{"formula": "C10H13NO5", "sg": "P-1", "xc": "r2SCAN + SOC", "valence spin splitting [meV]": 0.00, "valence spin splitting coefficient α [eV Å]": 0.00, "conduction spin splitting [meV]": 0.00, "conduction spin splitting coefficient α [eV Å]": 0.00}
{"formula": "Ag2CuPtO4", "sg": "P2/m", "xc": "r2SCAN + SOC", "orbital moments (spins along [1 0 0.22], Cu) [μB]": 0.016, "orbital moments (spins along b, Cu) [μB]": 0.016}